Computed values

Ti$_2$CuAl$_3$ (P3m1) by PET-OMat-S (machine-learned potential) => unit-cell volume (6 atoms) 95.42 Å³
K4ThO4 (C2/m) by r²SCAN => volume of the conventional unit cell (18 atoms) 375.8 Å³